compound & space group & theory & total spin moment (SOC included) [μB per formula unit] \\
\hline
Y$_3$Pt & No. 62 & r²SCAN & 0.59 \\
NaSr$_2$WO$_6$ & No. 14 & r²SCAN & 1.00 \\
KOsP & No. 129 & r²SCAN+rVV10 & 0.12 \\
Sc$_3$PtN & No. 221 & r²SCAN & 0.96 \\
Ti12PtSn3 & Pmmm & r²SCAN & 0.75 \\
Eu$_4$Bi$_2$O & No. 139 & r²SCAN+rVV10 & 27.93 \\
ScHf$_4$In & No. 65 & r²SCAN & 0.43 \\
Y$_4$BiAs$_2$ & No. 63 & r²SCAN+rVV10 & 0.34 \\